First-principles data

1. Bi2SnSe4 in R-3m: the study of doping limits (r2SCAN+rVV10, against HSE06's band edges) n-type dopability limit below the conduction-band minimum (CBM) 0.10 eV, p-type Fermi-level pinning energy above the valence-band maximum 0.37 eV, larger of the n-type and p-type doping limits 0.37 eV